Rb$_2$Sc$_9$Te$_{12}$ [P-31m, No. 162] / r2SCAN / volume of the unit cell: 719.4 Å³ / number of formula units Z: 1 / volume per atom: 31.28 Å³